As measured, unstrained NiMoO4 (C2/m) has an optical gap of 2.81 eV (powder, UV-Vis diffuse reflectance). According to HSE06, alpha-NiMoO4 (+2.4% biaxial strain in the (100) plane) has a calculated bandgap of 4.18 eV.
At the r2SCAN level, C2 In1 S1 Zr4 in P-6m2 shows a G-modulus of 103 GPa, a Young's modulus E of 249 GPa, a Poisson's ratio σ of 0.21, a calculated density of 6.55 g/cm3, a bulk modulus (K) of 144 GPa and an A^U of 0.01.
At the r2SCAN+rVV10 level, the (221) surface of Ra(NO3)2 in Pa-3 shows a surface energy γ of 0.38 J/m2.
According to r2SCAN, Ni6Pt12Cu in R-3 has a ħω_p of 3.15 eV, a root mean square (RMS) electron velocity on the Fermi surface of 2.27 ×10⁵ m/s, a ρ0λ product of 14.5 ×10⁻¹⁶ Ω m², a minimum plasma frequency of 2.95 eV, a maximum plasma frequency of 3.53 eV and a resistivity × MFP along the best axis of 12.9 ×10⁻¹⁶ Ω m².
At the r2SCAN level, Al4 C5 Zr2 in R-3m shows a G-modulus of 138 GPa, a Young's modulus E of 335 GPa, a Poisson's ratio σ of 0.21, a calculated density of 4.40 g/cm3, a bulk modulus (K) of 193 GPa and an A^U of 0.05.
At the r2SCAN+rVV10 level, Br1 H2 Pr1 in R-3m shows an electron density-of-states effective mass of 3.0 m_0, a Nc at 300 K of 1.3e+20 cm^-3, a gap to the next-higher conduction band of 0.23 eV, a mh* of 0.29 m_0, a valence band DOS mass of 0.75 m_0 and an effective density of states at the valence band edge at 300 K of 1.6e+19 cm^-3.
According to mBEEF, Ba1 Cl1 Se2 Y1 in P4/mmm has a cell volume per atom of 32.0 Å³ per atom.
At the r2SCAN+U level, Ca2CoIrO6 in P-1 shows a minimum Ir–O interatomic distance of 1.92 angstrom, a minimum Co–O interatomic distance of 2.05 angstrom and a minimum Ca–O interatomic distance of 2.29 angstrom.
At the r2SCAN level, Li1 O3 Ta1 in P-1 (remark: without LO-TO splitting) shows a highest-frequency Γ mode without LO–TO splitting of 797 cm^-1.
According to r2SCAN+rVV10, Br1 In1 Sb2 Se4 in C2/m has an E above hull of 0.0 meV atom⁻¹, a cohesive energy of 3.07 eV/atom, a calculated density of 5.65 g/cm3 and a formation enthalpy with spin-orbit coupling of -0.500 eV/atom.
According to r2SCAN+rVV10, Ge1 V8 in I4/mmm (on the lattice of Mn8Ge) has a density of states within about 0.2 eV of the Fermi energy of 0.978 states/eV per atom.
At the r2SCAN+U level, paraelectric hexagonal YMnO3(11-20) surface in P63/mmc (YMnO3-terminated, with YMnO3 beneath) shows an outward displacement of the outermost Y atoms relative to the slab centre of -0.11 angstrom and an outward displacement of the outermost Mn atoms relative to the slab centre of -0.38 angstrom.
According to SevenNet-0 (machine-learned potential), Fe1 Ga2 Hf1 in Cmcm has a G_Hill of 28.44 GPa, a VRH Young's modulus of 78.65 GPa, a Poisson's ratio from the Hill-averaged bulk and shear moduli of 0.383, a vL (polycrystal) of 3.847 km/s, a speed of sound (shear waves, polycrystal) of 1.677 km/s and a Debye temperature (elastic) of 226.9 K.
According to r2SCAN, the (103) surface of CaPr2 in I4/mmm has a work function φ of 3.09 eV.
At the r2SCAN level, Ir4 La2 Mn1 P3 in P-4m2 shows a net magnetization of 0.00 μB/atom.
According to r2SCAN+rVV10, SnSe2 on ZrS3 has a binding energy Eb of 14.5 meV Å⁻², an interfacial distance of 3.40 angstrom and a potential step due to the interface dipole of 0.0762 eV.